With r2SCAN meta-GGA, we obtain for Nb$_{10}$Ge$_{6}$B [P$\bar{3}$1m, No. 162] a ρλ figure of merit along the worst transport axis of 22.8 ×10⁻¹⁶ Ω m².